Calculated properties

MgCuAu₆ (space group P4/mmm) by r²SCAN -> L* value 82, a* value 19, b* 14, C* 23